Simulation summary

Task: estimate the PET-OMat-S (machine-learned potential) result for monoclinic ordered Ga0.25Al0.75P0.75Sb0.25 [Cm, #8] (external pressure of 4 GPa).
Answer: minimum optical phonon frequency ω_min at the Γ point (imaginary modes negative) 49.99 cm⁻¹

Q: What does N12 give for rhombohedral GeNaSb [R3m, #160]?
A: The minimum optical phonon frequency ω_min at the Γ point (imaginary modes negative) is 93.47 cm⁻¹.

Task: estimate the PBEsol result for monoclinic ordered Hf0.25Ti0.75O2 [P2/m, #10].
Answer: minimum optical phonon frequency ω_min at the Γ point (imaginary modes negative) -109.0 cm⁻¹

Task: estimate the PBEsol result for rhombohedral BaPbF6 (barium hexafluoroplumbate(IV)) [R-3, #148].
Answer: minimum optical phonon frequency ω_min at the Γ point (imaginary modes negative) 85.25 cm⁻¹

Q: What does SevenNet-l3i5 (machine-learned potential) give for tetragonal W2RuAl intermetallic [I4/mmm, #139]?
A: The minimum optical phonon frequency ω_min at the Γ point (imaginary modes negative) is 70.88 cm⁻¹.

Q: What does r2SCAN give for monoclinic ordered ZnYCuAs1.5P0.5 [Cm, #8] (biaxially strained by +2% in the (001) plane)?
A: The minimum optical phonon frequency ω_min at the Γ point (imaginary modes negative) is 62.95 cm⁻¹.

Task: estimate the r2SCAN result for monoclinic Al2AsB2PSb2 [C2, #5].
Answer: minimum optical phonon frequency ω_min at the Γ point (imaginary modes negative) 104.3 cm⁻¹

Task: estimate the SevenNet-l3i5 (machine-learned potential) result for tetragonal Cu2GeLaSi [I4mm, #107].
Answer: minimum optical phonon frequency ω_min at the Γ point (imaginary modes negative) 68.07 cm⁻¹

Task: estimate the PET-OMAD-S (machine-learned potential) result for tetragonal PtPd2Cd intermetallic [P4/mmm, #123].
Answer: minimum optical phonon frequency ω_min at the Γ point (imaginary modes negative) 121.2 cm⁻¹

Task: estimate the PBEsol result for cubic HfRuIrAl intermetallic [F-43m, #216] (+2% [111] uniaxial strain, lateral dimensions fixed).
Answer: minimum optical phonon frequency ω_min at the Γ point (imaginary modes negative) 161.8 cm⁻¹

Task: estimate the PBEsol result for orthorhombic NO2ScTi [I212121, #24].
Answer: minimum optical phonon frequency ω_min at the Γ point (imaginary modes negative) -70.53 cm⁻¹, average ε_∞ 8.437 and zero-frequency electronic refractive index (directional average) 2.905

Task: estimate the MACE-MPA-0 (machine-learned potential) result for Ca3Sn2O7 [Cmmm].
Answer: minimum optical phonon frequency ω_min at the Γ point (imaginary modes negative) -155.2 cm⁻¹